DFT results

Calculations on NaPu2F9 (space group Cc) with r2SCAN+U yield an onset of opposite-spin states below the top of the valence band of 0.94 eV and an opposite-spin conduction band edge above the CBM of 1.01 eV.
With r2SCAN+rVV10, we obtain for AlSe₂Ta₄Te₆ (space group No. 44) an onset of opposite-spin states below the top of the valence band of 0.28 eV and an opposite-spin conduction band edge above the CBM of 0.02 eV.
Calculations on EuMn(CO3)2 (space group R-3) with r2SCAN+U yield an onset of opposite-spin states below the top of the valence band of 3.32 eV and an opposite-spin conduction band edge above the CBM of 0.03 eV.
Calculations on Cl₆MnNiRb₂ (space group No. 166) with r2SCAN+U+rVV10 yield an onset of opposite-spin states below the top of the valence band of 0.47 eV and an opposite-spin conduction band edge above the CBM of 2.05 eV.
Calculations on Cl₂Cs₃F₆W (space group No. 12) with r2SCAN+U yield an onset of opposite-spin states below the top of the valence band of 0.63 eV and an opposite-spin conduction band edge above the CBM of 0.44 eV.
Calculations on Cs₃F₈Mo (space group No. 36) with r2SCAN+U yield an onset of opposite-spin states below the top of the valence band of 0.65 eV and an opposite-spin conduction band edge above the CBM of 0.63 eV.
Calculations on Br₆PuRb₂Sr (space group No. 14) with r2SCAN+U yield an onset of opposite-spin states below the top of the valence band of 4.38 eV and an opposite-spin conduction band edge above the CBM of 0.17 eV.
Calculations on CrF₆FeIn (space group No. 5) with r2SCAN+U yield an onset of opposite-spin states below the top of the valence band of 0.64 eV and an opposite-spin conduction band edge above the CBM of 0.83 eV.
Calculations on Li₄Mn₃NiO₁₆P₄ (space group No. 6) with r2SCAN+U yield an onset of opposite-spin states below the top of the valence band of 0.25 eV and an opposite-spin conduction band edge above the CBM of 1.33 eV.
Calculations on GaMo₄Se₈ (space group No. 44) with r²SCAN yield an onset of opposite-spin states below the top of the valence band of 0.14 eV and an opposite-spin conduction band edge above the CBM of 0.79 eV.
With r2SCAN+U, we obtain for Cu2GaF6 (space group Pnnm) an onset of opposite-spin states below the top of the valence band of 1.99 eV and an opposite-spin conduction band edge above the CBM of 1.56 eV.
Calculations on CCrF₅O₃Sr₂ (space group No. 14) with r2SCAN+U yield an onset of opposite-spin states below the top of the valence band of 0.27 eV and an opposite-spin conduction band edge above the CBM of 0.68 eV.
Calculations on Br₇Cs₂Fe₂ (space group No. 8) with r2SCAN+U+rVV10 yield an onset of opposite-spin states below the top of the valence band of 0.37 eV and an opposite-spin conduction band edge above the CBM of 2.66 eV.